Simulation summary

Calculations on HfZrTiNi3PdAs4 in Pm with r²SCAN yield a C11 of 215 GPa, a C12 of 102 GPa, a C13 of 92.8 GPa, a C22 of 226 GPa, a C23 of 106 GPa and a C33 of 260 GPa.

With GGA-PBEsol, we obtain for Zr₆Sn₂O in P4/mnc a G of 25 GPa and a Young's modulus E of 71 GPa.

With HSE, we obtain for Zr₅Ru₄In in P4/mmm (remark: doubtful) a density of states within about 0.2 eV of the Fermi energy of 0.229 states/eV per atom.

With r²SCAN, we obtain for Zr₆MoBi₂ in P6̄2m a plasma energy of 2.38 eV, a square root of the mean-square Fermi velocity of 2.88 ×10⁵ m/s, a figure of merit ρ0λ of 26.0 ×10⁻¹⁶ Ω m², a lowest Drude plasma frequency of 1.86 eV, a largest principal plasma frequency of 3.17 eV and a best-axis ρλ of 14.7 ×10⁻¹⁶ Ω m².